Calculated properties

Q: What does r2SCAN meta-GGA give for Lu₆In₂O (space group Fm3̄m, no. 225)?
A: The unit cell volume (Z = 4) is 833.2 Å³.